Within HSE06 + SOC, negative charge carriers (e⁻) in monoclinic lithium zirconate (space group C2/c) is found to have a S at carrier concentration 1e+18 cm⁻³ and T = 900 K of -663 μV K⁻¹, a S at carrier concentration 1e+19 cm⁻³ and T = 900 K of -466 μV K⁻¹, a S at carrier concentration 1e+20 cm⁻³ and T = 900 K of -277 μV K⁻¹ and a S at carrier concentration 1e+21 cm⁻³ and T = 900 K of -129 μV K⁻¹. CsPuH2Cl8 (space group P-1) was studied in r2SCAN+rVV10, where its m* of holes at 19° from the c-axis equals 18 m_0 and its effective mass of holes at 8° to the bc-plane normal equals 46 m_0. Within DFT (LDA), FeCdIn5 (space group Ama2) is found to have a net magnetization of 0.31 μB/atom. Within r2SCAN+rVV10, 15R-zinc sulfide (space group R3m) is found to have a bulk modulus B_0 of 81 GPa. As measured, ZnS (sphalerite, F-43m) has a bulk modulus of 76.5 GPa. PaNaOS2 (space group Cmcm) was studied in DFT (r2SCAN), where its magnitude of C_Q(S) equals 2.69 MHz and its highest ν_NQR(S) equals 1.38 MHz. P-4m2 AlInP2(112) [zincblende (110)] on Pca21 Bi2MoO6(100) was studied in r2SCAN+rVV10 with HSE06 band edges, where its hole barrier from AlInP2 into Bi2MoO6 equals 2.13 eV and its electron barrier from Bi2MoO6 into AlInP2 equals 1.28 eV. Within r2SCAN+rVV10 shifted to the HSE06 gap, Al2GeTe (space group I-42d) is found to have a static index of refraction (electronic only) of 3.12, a clamped-ion dielectric permittivity ε(∞) of 9.71, a RI at 589 nm of 3.61, a Δn(λ → ∞) of 0.020, a Δn at 589 nm of 0.016 and a direct absorption onset at α = 1 μm⁻¹ of 2.42 eV. RbInSe2O6 (space group Pnma) (temperature: 300 K) was studied in DFT (r2SCAN), where its cubic anharmonic force as a percentage of the harmonic force at classical thermal displacements equals 17, its percentage contribution of four-phonon processes to the scattering of heat-carrying phonons equals 28 and its coherences' conductivity κ_C as a percentage of total lattice thermal conductivity equals 35. RhCoBaP2 (space group I-4m2) was studied in DFT (r2SCAN), where its largest magnetic moment from the spin density integrated over an atomic sphere equals 1.14 Bohr magnetons. Within AMSET without the carriers' screening of phonons (r2SCAN's bands fitted to HSE06's, with spin-orbit coupling), GaCd2CuTe4 (space group I-4) (temperature: 300, bands: hse06, carriers: holes, doping: 19) is found to have a p-type carrier mobility at 300 K computed with AMSET of 105 cm²/(V s), a second-best-axis μ_p at 300 K computed with AMSET of 99 cm²/(V s), a ratio of POP to total scattering rate for holes in the pristine crystal at T = 300 K of 95 %, a hole POP scattering rate at 300 K (undoped crystal) of 33.9 per ps, a μ_h (p = 10¹⁹ cm⁻³, 300 K, AMSET) of 71 cm²/(V s) and a hole conductivity σ_p from AMSET (10¹⁹ holes/cm³, 300 K) of 114 S/cm. niobium digermanide (space group Fddd) was studied in r2SCAN+SOC, where its formation energy per atom equals -0.29 eV atom⁻¹. As measured, NbGe2 (hexagonal, P6222) has a formation enthalpy of -87.1 kJ/mol, or -0.301 eV/atom (298 K, derived from disproportionation temperature and thermodynamic data). Within DFT (r2SCAN), Pd4Nb5Si4 (space group I4/m) is found to have an ω_p of 2.69 eV, an RMS Fermi velocity of 2.42 ×10⁵ m/s, a ρ_0λ product of 18.1 ×10⁻¹⁶ Ω m², a lowest free-carrier plasma energy of 2.58 eV, a maximum Drude plasma frequency of 2.90 eV and a ρλ product along the best axis of 15.7 ×10⁻¹⁶ Ω m². Within DFT (r2SCAN), IrRuCoNb (space group Pmmm) is found to have a net magnetization of 0.00 μB/atom. N_S in calcium thiogallate (space group Fddd) (Wyckoff site 32h, x = 0.0, y = 0.34, z = 0.5) was studied in hybrid DFT (HSE06), where its acceptor ionization energy (0/−) equals 0.92 eV and its (0/−) level's depth below the conduction band minimum equals 3.03 eV. Within r2SCAN with HSE06 band edges, v_C in wurtzite silicon carbide is found to have a number of unpaired spins in charge state +2 of 0.00, a number of unpaired spins in charge state +1 of 1, a number of unpaired spins in charge state 0 of 0.00, a number of unpaired spins in charge state -1 of 1 and a number of unpaired spins in charge state -2 of 0.00. Within r2SCAN + SOC, Tl3OBr (space group P63/mmc) is found to have a spin splitting of the valence band of 0.00 meV, a k-linear spin-splitting coefficient of the valence band of 0.00 eV Å, a conduction band spin-splitting energy of 0.00 meV and a conduction-band spin-splitting constant α of 0.00 eV Å. Within r2SCAN+rVV10 shifted to the HSE06 gap, BaAgTlCl6 (space group P312) is found to have an ordinary index n_o at 589 nm (E ⊥ c) of 1.90 and a n (E ∥ c, λ = 589 nm) of 1.87. MgYBa2Te5 (space group Cmc21) was studied in r2SCAN+rVV10, where its V/N equals 35.5 Å^3/atom. Within MACE-MPA-0 (machine-learned potential), an aluminum arsenate(100) slab (space group Cmmm) (thickness t = 15.0 Å) is found to have a γ_surf of 1.78 J m⁻². Within DFT (r2SCAN), LaY3Mg6 (space group P21/m) is found to have a Mg–Mg nearest-neighbor distance of 3.18 Å, a shortest Y–Mg bond length of 3.20 Å and a shortest La–Mg bond length of 3.25 Å. Within r2SCAN+U, BaMn(SO4)2 (space group R-3) is found to have a net magnetization of 0.42 μB/atom. Within hybrid DFT (HSE06), IrNiFe2TaTi3As4 (space group P2221) is found to have a theoretical smallest direct gap of 1.60 eV. Within r2SCAN+U, MgV2O4 (space group I41/a) is found to have a magnitude of C_Q(V) of 9.16 MHz, a highest ν_NQR(V) of 1.96 MHz, a principal EFG component V_zz at the O site of 1.04 ×10²¹ V/m², an asymmetry parameter η of the O EFG tensor of 0.91, a magnitude of C_Q(O) of 0.643 MHz and a highest ν_NQR(O) of 0.173 MHz. Within PBE0, P on Si's site next to P on Si's site in beta-Si3N4 (space group P63/m) (remark: some electrons of P_Si–P_Si(-4) may be the host's own; P_Si–P_Si(-4) may not be converged) is found to have a (2−/4−) level relative to the valence band maximum of 5.79 eV.